First-principles data

r²SCAN+rVV10 run on VS2 contact to single-layer WSe2 finished: work of separation without relaxation = 0.325 J m-2, height of the monolayer above the substrate surface = 3.33 angstrom, contact work function = 5.68 eV, change in vacuum level upon adsorption of the 2D material = -0.439 eV
DFT (r2SCAN) run on orthorhombic Pt3RhCo2 [No. 65] finished: net magnetic moment μ = 1.1 Bohr magnetons per atom
DFT (r2SCAN) run on SrMg3Ag2 [P6/mmm] finished: Im ε_inter at ħω = 0.5 eV = 108, Im ε_inter at ħω = 0.75 eV = 50, Im ε_inter at ħω = 1 eV = 30, Im ε_inter at ħω = 1.25 eV = 18, Im ε_inter at ħω = 1.5 eV = 11, Im ε_inter at ħω = 2 eV = 8.7
r²SCAN with spin–orbit coupling run on orthorhombic Au2TlRbS2 [No. 38] finished: spin splitting of the valence band = 1 meV, coefficient α of the SOC-induced valence-band spin splitting = 0.12 eV Å, spin-splitting energy ΔE (CB) = 100 meV, spin-splitting strength α in the conduction band = 0.85 eV Å